Simulation summary

## Cu2GaAlSe4 (#121), at T = 300 K
r2SCAN meta-GGA results
upper cut-off frequency enclosing 50% of the integrated spectral thermal conductivity κ(ω): 32 cm⁻¹
upper cut-off frequency enclosing 90% of the integrated spectral thermal conductivity κ(ω): 81 cm⁻¹

## Rb2Mn3S4 (#72), at T = 300 K
r2SCAN+rVV10 results
upper cut-off frequency enclosing 50% of the integrated spectral thermal conductivity κ(ω): 45 cm⁻¹
upper cut-off frequency enclosing 90% of the integrated spectral thermal conductivity κ(ω): 126 cm⁻¹

## RuSbO4 (#14), at T = 300 K
r2SCAN meta-GGA results
upper cut-off frequency enclosing 50% of the integrated spectral thermal conductivity κ(ω): 99 cm⁻¹
upper cut-off frequency enclosing 90% of the integrated spectral thermal conductivity κ(ω): 217 cm⁻¹

## Ba2HgS3 (#62), at T = 300 K
r2SCAN+rVV10 results
upper cut-off frequency enclosing 50% of the integrated spectral thermal conductivity κ(ω): 30 cm⁻¹
upper cut-off frequency enclosing 90% of the integrated spectral thermal conductivity κ(ω): 89 cm⁻¹

## GeP (R3m), at 300 K
r2SCAN+rVV10 results
upper cut-off frequency enclosing 50% of the integrated spectral thermal conductivity κ(ω): 79 cm⁻¹
upper cut-off frequency enclosing 90% of the integrated spectral thermal conductivity κ(ω): 141 cm⁻¹

## Ca2LaInSe4 (#10), at T = 600 K
r2SCAN+rVV10 results
remark: These force constants put the top of the spectrum at 230 cm⁻¹, where frozen waves give 243, so the fit is doubtful
upper cut-off frequency enclosing 50% of the integrated spectral thermal conductivity κ(ω): 42 cm⁻¹
upper cut-off frequency enclosing 90% of the integrated spectral thermal conductivity κ(ω): 110 cm⁻¹

## ZnScAlS4 (#74), at T = 600 K
r2SCAN meta-GGA results
upper cut-off frequency enclosing 50% of the integrated spectral thermal conductivity κ(ω): 51 cm⁻¹
upper cut-off frequency enclosing 90% of the integrated spectral thermal conductivity κ(ω): 153 cm⁻¹

## Ho2O2S (P-3m1), at 300 K
r2SCAN meta-GGA results
upper cut-off frequency enclosing 50% of the integrated spectral thermal conductivity κ(ω): 71 cm⁻¹
upper cut-off frequency enclosing 90% of the integrated spectral thermal conductivity κ(ω): 148 cm⁻¹

## TaMnCoGa (F-43m), at 600 K
r2SCAN meta-GGA results
upper cut-off frequency enclosing 50% of the integrated spectral thermal conductivity κ(ω): 93 cm⁻¹
upper cut-off frequency enclosing 90% of the integrated spectral thermal conductivity κ(ω): 200 cm⁻¹

## Rb2CuBr2Cl2 (#64), at T = 300 K
r2SCAN+rVV10 results
upper cut-off frequency enclosing 50% of the integrated spectral thermal conductivity κ(ω): 31 cm⁻¹
upper cut-off frequency enclosing 90% of the integrated spectral thermal conductivity κ(ω): 66 cm⁻¹

## ordered Mg0.75Hg0.25S (#215), at T = 300 K
r2SCAN meta-GGA results
upper cut-off frequency enclosing 50% of the integrated spectral thermal conductivity κ(ω): 97 cm⁻¹
upper cut-off frequency enclosing 90% of the integrated spectral thermal conductivity κ(ω): 159 cm⁻¹

## ordered Sn0.25Ge0.75Te (#160), at T = 300 K
r2SCAN+rVV10 results
upper cut-off frequency enclosing 50% of the integrated spectral thermal conductivity κ(ω): 47 cm⁻¹
upper cut-off frequency enclosing 90% of the integrated spectral thermal conductivity κ(ω): 118 cm⁻¹

## Ce3AgGeS7 (#173), at T = 300 K
r2SCAN meta-GGA results
upper cut-off frequency enclosing 50% of the integrated spectral thermal conductivity κ(ω): 42 cm⁻¹
upper cut-off frequency enclosing 90% of the integrated spectral thermal conductivity κ(ω): 90 cm⁻¹

## NiMnS4 (#12), at T = 300 K
r2SCAN+rVV10 results
upper cut-off frequency enclosing 50% of the integrated spectral thermal conductivity κ(ω): 92 cm⁻¹
upper cut-off frequency enclosing 90% of the integrated spectral thermal conductivity κ(ω): 157 cm⁻¹

## MnOF (#12), at T = 600 K
r2SCAN+U results
upper cut-off frequency enclosing 50% of the integrated spectral thermal conductivity κ(ω): 112 cm⁻¹
upper cut-off frequency enclosing 90% of the integrated spectral thermal conductivity κ(ω): 351 cm⁻¹

## ScNbNi2Sn2 (#160), at T = 600 K
r2SCAN meta-GGA results
upper cut-off frequency enclosing 50% of the integrated spectral thermal conductivity κ(ω): 70 cm⁻¹
upper cut-off frequency enclosing 90% of the integrated spectral thermal conductivity κ(ω): 135 cm⁻¹

## Mn3TiSe6 (#146), at T = 300 K
r2SCAN meta-GGA results
upper cut-off frequency enclosing 50% of the integrated spectral thermal conductivity κ(ω): 45 cm⁻¹
upper cut-off frequency enclosing 90% of the integrated spectral thermal conductivity κ(ω): 94 cm⁻¹

## manganese(II) orthovanadate (#64), at T = 600 K
r2SCAN+U results
upper cut-off frequency enclosing 50% of the integrated spectral thermal conductivity κ(ω): 62 cm⁻¹
upper cut-off frequency enclosing 90% of the integrated spectral thermal conductivity κ(ω): 173 cm⁻¹

## HfZr2Se6 (P-3m1), at 300 K
r2SCAN+rVV10 results
upper cut-off frequency enclosing 50% of the integrated spectral thermal conductivity κ(ω): 47 cm⁻¹
upper cut-off frequency enclosing 90% of the integrated spectral thermal conductivity κ(ω): 115 cm⁻¹

## MgCoP4O12 (#15), at T = 600 K
r2SCAN+U results
upper cut-off frequency enclosing 90% of the integrated spectral thermal conductivity κ(ω): 494 cm⁻¹

## BaDy2MnO5 (#62), at T = 300 K
r2SCAN+U results
upper cut-off frequency enclosing 50% of the integrated spectral thermal conductivity κ(ω): 49 cm⁻¹
upper cut-off frequency enclosing 90% of the integrated spectral thermal conductivity κ(ω): 155 cm⁻¹

## NaErO2 (#15), at T = 600 K
r2SCAN meta-GGA results
upper cut-off frequency enclosing 50% of the integrated spectral thermal conductivity κ(ω): 56 cm⁻¹
upper cut-off frequency enclosing 90% of the integrated spectral thermal conductivity κ(ω): 190 cm⁻¹

## bismuth orthoarsenate (#88), at T = 300 K
r2SCAN meta-GGA results
upper cut-off frequency enclosing 50% of the integrated spectral thermal conductivity κ(ω): 59 cm⁻¹
upper cut-off frequency enclosing 90% of the integrated spectral thermal conductivity κ(ω): 354 cm⁻¹

## Zr2FePdBi2 (I-42d), at 300 K
r2SCAN meta-GGA results
upper cut-off frequency enclosing 50% of the integrated spectral thermal conductivity κ(ω): 47 cm⁻¹
upper cut-off frequency enclosing 90% of the integrated spectral thermal conductivity κ(ω): 99 cm⁻¹